Zr3PdNiCuAl3 (space group P-6, No. 174) | PBEsol+DMFT | Sommerfeld coefficient γ: 12.195 mJ/(mol K²)
Ba5Pt2AlO11 (space group Pnma, No. 62) | DFT (r2SCAN) | ΔE_hull: 0.0 meV/atom | cohesive energy of the solid: 5.28 eV/atom | Fermi-level density of states: 0.35 per eV per atom | bare electronic specific heat coefficient γ: 15.8 mJ/(mol K²) | ρ: 7.00 g cm⁻³ | E_form (SOC): -2.332 eV/atom